{"formula": "Zn2CoSi", "sg": "P21", "xc": "DFT-r2SCAN", "volume of the conventional unit cell (80 atoms) [Å³]": 980.8}
{"formula": "GaPtRh3Mg4", "sg": "Amm2", "xc": "DFT-r2SCAN", "cell volume V (36 atoms) [Å³]": 549.4}
{"formula": "TaC (tantalum(IV) carbide)", "sg": "F-43m", "xc": "DFT-r2SCAN", "unit cell volume [Å³]": 111.5, "number of formula units Z": 4}
{"formula": "Ni2IrNb3", "sg": "P4/mmm", "xc": "DFT (LDA)", "volume of the conventional unit cell (Z = 1) [Å³]": 84.94}
{"formula": "HgLaNa2F8", "sg": "P-1", "xc": "DFT-r2SCAN", "conventional cell volume (Z = 1) [Å³]": 172.4}
{"formula": "LaRbS2", "sg": "R-3m", "xc": "LAK", "volume of the unit cell (hexagonal axes) [Å³]": 376.4, "number of atoms in the cell": 12}
{"formula": "C10H8As3O6Nb", "sg": "C2", "xc": "HSE06+D3", "cell volume V (Z = 2) [Å³]": 792.8, "volume per atom [Å³]": 14.16}
{"formula": "ZrCuFrS3", "sg": "Cmcm", "xc": "DFT-r2SCAN", "unit cell volume [Å³]": 594.7, "number of formula units Z": 4, "volume per atom [Å³]": 24.78}
{"formula": "WVO5", "sg": "I4mm", "xc": "DFT-PBE", "volume of the conventional unit cell [Å³]": 236.6, "number of formula units Z": 2, "volume per atom [Å³]": 16.90}
{"formula": "ZnNiPtZr", "sg": "Imm2", "xc": "DFT-HSE06", "unit cell volume (Z = 2) [Å³]": 123.0}
{"formula": "InPdPtZr", "sg": "F-43m", "xc": "DFT-PBEsol", "conventional cell volume [Å³]": 280.8, "number of atoms in the cell": 16}
{"formula": "ZnSnB2O6", "sg": "R-3", "xc": "r2SCAN+rVV10", "unit-cell volume (hexagonal axes, Z = 3) [Å³]": 286.5, "volume per atom [Å³]": 9.550}